HSE predicts that Zr<sub>La</sub> in H-type La<sub>2</sub>Si<sub>2</sub>O<sub>7</sub> (site 2i at 0.24 0.72 0.35) has a photoluminescence linewidth at room temperature for recombination of a valence-band hole with the defect in charge state 0 of 0.77 eV.
r2SCAN+rVV10 with HSE06 band edges gives Te vacancy in CdBeTe2 (I-42d) (remark: further charges may be stable) a spectral width of the emission at room temperature (e⁻ capture, initial q = +2) of 0.50 eV.
r2SCAN+rVV10 with HSE06 band edges gives Cd<sub>i</sub> in ordered Cd<sub>0.5</sub>Zn<sub>0.5</sub>Te (P3m1, no. 156) (remark: further charges may be stable) a spectral width of the emission at room temperature (e⁻ capture, initial q = +2) of 0.21 eV.
r2SCAN+rVV10 with HSE06 band edges predicts that V<sub>Cs</sub> in CsSmSiS<sub>4</sub> (P2<sub>1</sub>2<sub>1</sub>2<sub>1</sub>, no. 19) (remark: further charges may be stable) has a spectral width of the emission at room temperature (e⁻ capture, initial q = 0) of 0.61 eV.
r2SCAN with HSE06 band edges predicts that V<sub>O</sub> in ZrSi<sub>2</sub>O<sub>6</sub> (C2/c, no. 15) (site 8f at 0.14 0.5 0.96) (remark: further charges may be stable) has a photoluminescence linewidth at room temperature for recombination of a valence-band hole with the defect in charge state -1 of 0.77 eV.
r2SCAN with HSE06 band edges predicts that O vacancy in V2O5 (Cc) (site 4a at 0.52 0.16 0.02) (remark: further charges may be stable) has a photoluminescence linewidth at room temperature for recombination of a valence-band hole with the defect in charge state +1 of 0.67 eV.
r2SCAN with HSE06 band edges predicts that Tl<sub>Pb</sub> in PbAs<sub>2</sub>O<sub>6</sub> (P-31m, no. 162) has a spectral width of the emission at room temperature (e⁻ capture, initial q = 0) of 0.54 eV.
r2SCAN+rVV10 with HSE06 band edges predicts that Cl<sub>S</sub> in β-GeS<sub>2</sub> (site 4e at 0.22 0.04 0.38) has a photoluminescence linewidth at room temperature for recombination of a valence-band hole with the defect in charge state 0 of 0.57 eV.
r2SCAN+rVV10 with HSE06 band edges gives V<sub>O</sub> in Rb<sub>2</sub>K<sub>2</sub>OI<sub>2</sub> (I4/mmm, no. 139) (remark: further charges may be stable) a spectral width of the emission at room temperature (e⁻ capture, initial q = +2) of 0.38 eV.
r2SCAN with HSE06 band edges predicts that Eu<sub>Ag</sub> in 2H-AgAlO<sub>2</sub> (remark: further charges may be stable) has a spectral width of the emission at room temperature (e⁻ capture, initial q = +2) of 0.38 eV.
r2SCAN with HSE06 band edges predicts that Si vacancy in CaMg3SiN4 (I41/a) (remark: further charges may be stable) has a photoluminescence linewidth at room temperature for recombination of a valence-band hole with the defect in charge state -1 of 0.59 eV.
r2SCAN with HSE06 band edges gives N<sub>O</sub> in calcium zirconium vanadium oxide (CaZrV<sub>2</sub>O<sub>8</sub>) (I-4m2, no. 119) (site 8i at 0.2 0 0.66) (remark: further charges may be stable) a spectral width of the emission at room temperature (e⁻ capture, initial q = 0) of 0.67 eV.